DFT results

SeMoO6 in P4/mmm was studied in GGA-PBE, where its conventional cell volume equals 106.6 Å³ and its number of formula units Z equals 1.
Within r2SCAN+U, copper chromium fluoride (CuCrF6) in R-3 is found to have a conventional cell volume (hexagonal axes) of 269.5 Å³, a number of formula units Z of 3 and a volume per atom of 11.23 Å³.
Within r²SCAN, Ag2GeO3 in I4/m is found to have a unit cell volume (96 atoms) of 1678 Å³.
yttrium indium aluminum oxide (YInAl2O6) in R32 was studied in GGA-PBE, where its unit cell volume (hexagonal axes, Z = 3) equals 310.5 Å³.
niobium germanide (Nb4Ge3) in Pnma was studied in r²SCAN, where its unit cell volume (Z = 8) equals 939.1 Å³.
Ta4Nb7Mo intermetallic in I4/mmm was studied in GGA-PBEsol, where its cell volume V (24 atoms) equals 415.8 Å³.
Within r2SCAN+rVV10, Sr2LaO3 in P-3m1 is found to have a cell volume V of 101.3 Å³ and a number of formula units Z of 1.
ordered MgGe2S1.5Se1.5 in Cm was studied in GGA-PBEsol, where its unit-cell volume equals 482.2 Å³ and its number of atoms in the cell equals 24.
Within r2SCAN+rVV10, TlGeVTe3 in P21/m is found to have a cell volume V (12 atoms) of 352.1 Å³.
Within LDA, ordered AlP0.5As0.5 in R3m is found to have a unit cell volume (hexagonal axes) of 252.9 Å³, a number of atoms in the cell of 12 and a volume per atom of 21.07 Å³.
Within LDA, TiGeO4 in P63mc is found to have a unit cell volume of 262.2 Å³ and a number of atoms in the cell of 12.
silver platinum chloride (Ag2PtCl6) in Fm-3m was studied in PET-OMat-S (machine-learned potential), where its volume of the unit cell equals 866.0 Å³ and its number of atoms in the cell equals 36.